First-principles data

r²SCAN run on UIr2Si2 in I4/mmm, tetragonal, (103) surface finished: work function = 4.04 eV
rVV10 run on Mg2Al2S3Te2 in P-3m1, trigonal, P = 1.5 GPa finished: lowest ω_opt(Γ) (< 0 if imaginary) = 34.86 cm⁻¹
r²SCAN run on La16MnO16Se3S8 in Fmm2, orthorhombic, (021) surface (remark: perhaps lowered by a distortion) finished: E_surf = 0.74 J/m^2
GGA-PBEsol run on TiCoPd2 in P4mm finished: bulk modulus B = 212 GPa
r²SCAN with HSE06 band edges run on Na5Pr4Si4O16F in I-4, tetragonal, fluorine-on-oxygen antisite, 8g (0.2, 0.77, 0.05) finished: full width at half maximum of the emission band at 300 K for hole capture at charge -1 = 0.82 eV
r²SCAN+rVV10 run on Gd2MnIrB4 in P21/m, monoclinic finished: largest atom-resolved magnetic moment = 7.06 Bohr magnetons, magnetic polarization J = 1.37 T, absolute DOS spin polarization at EF = 74 %, magnetic energy difference ΔE = E_other − EFM (lowest-energy other order) = -74 meV per magnetic atom
r²SCAN run on RbLuBeF6 in P21/m, monoclinic, temperature: 600 K finished: κL,a = 1.2 W/m·K, lattice thermal conductivity along the b axis = 1.6 W/m·K, κph ∥ c = 1.2 W/m·K
HSE run on Hf2ZrIr9 in P4/mmm, tetragonal finished: bulk modulus B = 306 GPa
LDA run on MgZnO2 in Cm (remark: doubtful: it includes the strain energy of another functional's geometry) finished: formation energy = -2.34 eV/atom
r²SCAN run on BaZnOSe in Cmcm, orthorhombic, temperature: 300 K finished: phonon frequency at which cumulative κ_lat reaches 50% of the total = 50 cm⁻¹, phonon frequency at which cumulative κ_lat reaches 90% of the total = 186 cm⁻¹
r²SCAN run on HfTa3C4 in Pm-3m finished: SC gap = 1.3 meV, relative variation of the superconducting energy gap Δ = 43 %, superconducting London penetration depth = 36 nm, superconducting coherence length = 84 nm, Sommerfeld constant γ including the electron-phonon factor (1 + λ) = 9.5 mJ/(K² mol of formula units), total DOS at the Fermi level (both spins) = 0.28 per eV per atom
r²SCAN run on Sc12Mg3Hf in P4/mmm, tetragonal finished: total DOS at the Fermi energy calculated with SOC = 0.94 per eV per atom, cohesive energy with SOC = 3.66 eV/atom
r²SCAN run on Mg2ZnSi2 in P-1, triclinic finished: product of resistivity and electron mean free path along the least favourable axis = 47.4 ×10⁻¹⁶ Ω m²
GGA-PBEsol run on Ge2PN3 in P21, monoclinic (remark: doubtful) finished: me* = 0.60 m0
r²SCAN run on InTaO3 in C2/m, monoclinic, (001) surface finished: E_surf = 0.18 J/m^2
r²SCAN run on SrPd2Ge2 in I4/mmm finished: bulk resistivity at room temperature = 31.3 μΩ-cm